According to r2SCAN, SrCa2(O2)3 (P-62m) has a volume of the conventional unit cell of 270.0 Å³ and a number of formula units Z of 2. At the SOGGA level, ordered Hf0.5Zr0.5C (P-3m1) shows a unit-cell volume (16 atoms) of 198.2 Å³ and a volume per atom of 12.39 Å³. At the r²SCAN+rVV10 level, AuBO3 (R-3) shows a unit-cell volume (hexagonal axes, 90 atoms) of 1245 Å³. At the PET-OMAD-S (machine-learned potential) level, La4Ge2SSe (Cmmm) shows a cell volume V of 447.2 Å³, a number of formula units Z of 2 and a volume per atom of 27.95 Å³. At the PBEsol level, Y3Ru2Ag (P4/mmm) shows a cell volume of 121.9 Å³, a number of atoms in the cell of 6 and a volume per atom of 20.31 Å³. According to rVV10, SnGeSe3 (R-3) has a cell volume (hexagonal axes, Z = 6) of 805.0 Å³ and a volume per atom of 26.83 Å³. At the r²SCAN+rVV10 level, K3YI6 (R3) shows a volume of the unit cell (hexagonal axes, 30 atoms) of 1377 Å³. At the r²SCAN+rVV10 level, BaZnOTe (P63mc) shows a unit cell volume (Z = 2) of 203.4 Å³.